First-principles data

Crystal; Space group; System; Theory; Remark; Result
VP4 on ZnSe(001); -; -; r²SCAN with HSE06 band edges; this method failed its lab check; "electron barrier 1.54 eV; hole barrier 0.75 eV"
BaSrZrSnO6; F-43m; hole transport; r²SCAN+SOC; -; "Seebeck coefficient at 600 K (doping 1e+18 per cm³) 807 μV/K; Seebeck coefficient at 600 K (doping 1e+19 per cm³) 609 μV/K; Seebeck coefficient at 600 K (doping 1e+20 per cm³) 410 μV/K; Seebeck coefficient at 600 K (doping 1e+21 per cm³) 214 μV/K"
BaBi2O4; C2/m; -; r²SCAN+rVV10 and r²SCAN; -; "strongest infrared line 187 cm-1; strongest infrared line's intensity 2796 km/mol; total infrared intensity 5676 km/mol; highest polar longitudinal frequency 673 cm-1"
BaPdAuAl2; P4/nmm; -; r2SCAN; -; states at the Fermi level 0.45 per eV per atom
LaMg2Ni2; C2/m; -; r2SCAN; -; "permittivity at 633 nm (ε1) -5.6; permittivity at 633 nm (ε2) 17"
WGaI6; F-43m; -; r²SCAN+SOC; -; volume 43.0 Å³ per atom
delafossite AgAlO2; R-3m; interstitial O, in equilibrium with the phases into which the crystal would decompose; r²SCAN with HSE06 band edges; further charges may be stable; formation energy with Fermi level in mid gap 3.60 eV
EuNiGeH2; P6_3/mmc; -; HSE06; -; calculated band gap 0.00 eV
SiO2; C2/m; -; r2SCAN; -; "mean Bader basin volume (Si) 2.7 Å³; mean Bader basin volume (O) 18.5 Å³"
Ba2Ca2BiPO; I4mm; -; r²SCAN+rVV10; -; "hole mass (in the ab plane) 0.22 m_e; hole mass (along c) 2.8 m_e"
LaNb3O9; C2/m; -; r2SCAN; -; hydrostatic bulk modulus 181 GPa
CoPt3Al4; R3; -; LDA (VWN); -; density of states within about 0.2 eV of the Fermi level 0.600 states/eV per atom
SrZnAs2O7; P2_1/c; -; r2SCAN; -; "energy above hull 0.0 meV/atom; cohesive energy 4.53 eV/atom; density 4.55 g/cm³"
Cs2LiSmBr6; Fm-3m; -; r²SCAN+rVV10; 4f levels left out; "energy above hull 0.0 meV/atom; density 4.44 g/cm³"
CoMn2TiO6; R3; -; r²SCAN+U; -; "vibrational free energy (50 K) 67 meV/atom; vibrational free energy (100 K) 66 meV/atom; vibrational free energy (200 K) 59 meV/atom; vibrational free energy (298 K) 45 meV/atom; vibrational free energy (600 K) -35 meV/atom; vibrational free energy (1000 K) -196 meV/atom"
ordered Hg0.5Cd0.5Te; P3m1; interstitial tellurium (Te_i); HSE06; -; "transition level above valence band (+2/+1) 0.14 eV; transition level below conduction band (+2/+1) 0.48 eV; transition level above valence band (+1/0) 0.33 eV; transition level below conduction band (+1/0) 0.28 eV"